Calculated properties

Crystal, Space group, System, Theory, Remark, Result
monolayer BiOBr on TaN(100), -, -, r²SCAN+rVV10 with HSE06 band edges, "this method failed a lab check: a barrier's change between two contacts, against spectra", Schottky barrier Φ_p 3.90 eV
ZnBe2Te3, "Cc, no. 9", absolute temperature 300 K, r2SCAN, -, phonon thermal conductivity along the a axis 18 W/m-K; κ_L along b 16 W/m-K; κ_L along c 18 W/m-K
Ta4Nb5Mo, "P4/mmm, no. 123", -, r2SCAN, -, volume-specific absorption cross-section σ_abs/V of a small sphere in H₂O (400–700 nm) 14 μm²/μm³; volume-specific absorption cross-section σ_abs/V of a small sphere in H₂O (700–1350 nm) 5.1 μm²/μm³
LiCdSb, P63mc, -, PET-OMat-S+D3(BJ) (machine-learned potential), -, lowest optical phonon frequency at Γ (imaginary shown as negative) 43.14 1/cm